{"formula": "WZr3Se8", "sg": "R-3m", "xc": "rVV10", "unit-cell volume (hexagonal axes) [Å³]": 906.5, "number of formula units Z": 3}
{"formula": "InSr2Si", "sg": "C2", "xc": "DFT (PBEsol)", "cell volume V [Å³]": 247.4, "number of atoms in the cell": 8}
{"formula": "Bi2GeSe4", "sg": "R-3m", "xc": "r2SCAN+D4", "unit cell volume (hexagonal axes, 21 atoms) [Å³]": 575.8}
{"formula": "WAg", "sg": "Cmmm", "xc": "DFT (PBEsol)", "unit cell volume (4 atoms) [Å³]": 63.90, "volume per atom [Å³]": 15.97}
{"formula": "CrCaP2O7", "sg": "P21/c", "xc": "r2SCAN+U", "conventional cell volume (44 atoms) [Å³]": 535.9}
{"formula": "In2AuSb2", "sg": "C2/c", "xc": "PET-OMat-S (machine-learned potential)", "volume of the conventional unit cell [Å³]": 515.9, "number of atoms in the cell": 20}
{"formula": "ULi4O5", "sg": "I4/m", "xc": "N12", "volume of the conventional unit cell (Z = 2) [Å³]": 195.5, "volume per atom [Å³]": 9.774}
{"formula": "Co2SnSeS2", "sg": "C2/m", "xc": "DFT (r2SCAN)", "unit cell volume [Å³]": 403.6, "number of formula units Z": 4, "volume per atom [Å³]": 16.82}
{"formula": "Ta4SnSe8", "sg": "P63/mmc", "xc": "DFT (r2SCAN)", "cell volume V (26 atoms) [Å³]": 633.1, "volume per atom [Å³]": 24.35}
{"formula": "ZnSnO2", "sg": "P3m1", "xc": "DFT (r2SCAN)", "unit cell volume (12 atoms) [Å³]": 195.7}
{"formula": "DyCuSi", "sg": "P63/mmc", "xc": "DFT (r2SCAN)", "unit cell volume [Å³]": 110.4, "number of atoms in the cell": 6}
{"formula": "CaAs2O6", "sg": "P63/mcm", "xc": "DFT (r2SCAN)", "unit-cell volume [Å³]": 207.9, "number of atoms in the cell": 18, "volume per atom [Å³]": 11.55}
{"formula": "sulvanite copper niobium sulfide", "xc": "LAK", "volume of the conventional unit cell [Å³]": 175.1, "number of atoms in the cell": 8}
{"formula": "Tl3La2DySe6", "sg": "C2/m", "xc": "r2SCAN+rVV10", "unit cell volume [Å³]": 733.7, "number of formula units Z": 2, "volume per atom [Å³]": 30.57}
{"formula": "SnGaO2", "sg": "P-3", "xc": "r2SCAN+rVV10", "unit cell volume (Z = 12) [Å³]": 742.6}
{"formula": "scheelite-type sodium perrhenate", "xc": "r2SCAN+rVV10", "cell volume [Å³]": 319.4, "number of atoms in the cell": 24}